DFT results

Calculations on CuCrF<sub>4</sub> in Cmmm, orthorhombic with r2SCAN+U yield a net moment of 0.50 μB per atom.
With r2SCAN, we obtain for Mn<sub>3</sub>O(CN<sub>2</sub>)<sub>2</sub> in R3m, rhombohedral a largest atomic moment of 4.09 μB, a magnetisation of 0.00 T and a lead of parallel spins over the best other order of -154 meV per magnetic atom.
With r2SCAN+rVV10, we obtain for SrVI<sub>6</sub> in R3, rhombohedral a density of 4.72 g/cm³, an energy above competing phases of 105 meV/atom and a cohesive energy of 2.92 eV/atom.
With r2SCAN, we obtain for GdYZr<sub>3</sub>N<sub>5</sub> in R3m, rhombohedral a volume of 13.0 Å³ per atom.